First-principles data

| compound | symmetry | system | theory | result |
|---|---|---|---|---|
| Zn15Ni2Y2 | R-3m, rhombohedral | - | r2SCAN meta-GGA | hull distance 58 meV per atom; atomisation energy per atom 2.36 eV atom⁻¹; density of states at the Fermi level 0.45 per eV per atom; γ_bare 20.1 mJ/(mol K²); ρ_calc 7.43 g cm⁻³ |
| Zr2Se | P4/nmm, tetragonal | - | r2SCAN meta-GGA | hull distance 72 meV per atom; atomisation energy per atom 5.62 eV atom⁻¹; density of states at the Fermi level 0.48 per eV per atom; γ_bare 3.39 mJ/(mol K²); ρ_calc 6.70 g cm⁻³ |
| NiZrSi2 | P4/nmm, tetragonal | - | PET-OMAD-S (machine-learned potential) | lowest zone-center optical phonon frequency (negative if imaginary) 150.8 1/cm; mean linear thermal expansivity at 300 K 10.80 10⁻⁶/K; mode-averaged Grüneisen parameter at T = 300 K 1.784; constant-pressure heat capacity at 300 K 89.96 J/(mol K); third-law entropy at 298.15 K 98.08 J/(mol K) |
| KCu2PdBr8 | P-1 | - | r2SCAN+U+rVV10 | hull distance 100 meV per atom; density of states at the Fermi level 0.32 per eV per atom; γ_bare 9.1 mJ/(mol K²); ρ_calc 4.33 g cm⁻³ |
| Pt3Hf3Mg2 | P63/mcm, hexagonal | - | r2SCAN meta-GGA | hull distance 0.0 meV per atom; atomisation energy per atom 5.90 eV atom⁻¹; density of states at the Fermi level 0.54 per eV per atom; γ_bare 10.24 mJ/(mol K²); ρ_calc 13.25 g cm⁻³; ΔHf (incl. SOC) -0.952 eV atom⁻¹ |
| Ga3IrRhNiTi3 | P-6, hexagonal | - | r2SCAN meta-GGA | hull distance 0.0 meV per atom; atomisation energy per atom 5.20 eV atom⁻¹; density of states at the Fermi level 0.19 per eV per atom; γ_bare 4.05 mJ/(mol K²); ρ_calc 9.00 g cm⁻³; ΔHf (incl. SOC) -0.774 eV atom⁻¹ |
| NaLiSi2O5·2H2O | C2/c | - | r2SCAN meta-GGA | heat capacity at constant volume (50 K) 30 J/(mol K); heat capacity at constant volume (100 K) 86 J/(mol K); heat capacity at constant volume (200 K) 166 J/(mol K); heat capacity at constant volume (298 K) 218 J/(mol K); heat capacity at constant volume (600 K) 290 J/(mol K); heat capacity at constant volume (1000 K) 324 J/(mol K) |
| V6N | P-31m | - | PBEsol+DMFT | Sommerfeld constant 30.205 mJ/(mol K²) |
| SnGaBa2P | P21/m, monoclinic | - | r2SCAN+rVV10 | heat capacity at constant volume (50 K) 61.5 J/(mol K); heat capacity at constant volume (100 K) 95.5 J/(mol K); heat capacity at constant volume (200 K) 114.5 J/(mol K); heat capacity at constant volume (298 K) 120.0 J/(mol K); heat capacity at constant volume (600 K) 123.5 J/(mol K); heat capacity at constant volume (1000 K) 124.5 J/(mol K) |
| In5Rh2Hf4 | P2/m, monoclinic | - | r2SCAN meta-GGA | hull distance 20 meV per atom; atomisation energy per atom 4.91 eV atom⁻¹; density of states at the Fermi level 0.38 per eV per atom; γ_bare 9.9 mJ/(mol K²); ρ_calc 10.86 g cm⁻³; ΔHf (incl. SOC) -0.522 eV atom⁻¹ |
| Al3Cr4 | I4/mmm, tetragonal | +0.8% biaxial strain in the (001) plane | PBEsol+DMFT | Sommerfeld constant 32.823 mJ/(mol K²) |
| MnMo6Te6 | C2/m | - | r2SCAN+rVV10 | hull distance 0.0 meV per atom; atomisation energy per atom 4.49 eV atom⁻¹; density of states at the Fermi level 0.12 per eV per atom; γ_bare 3.5 mJ/(mol K²); ρ_calc 7.16 g cm⁻³; ΔHf (incl. SOC) -0.286 eV atom⁻¹ |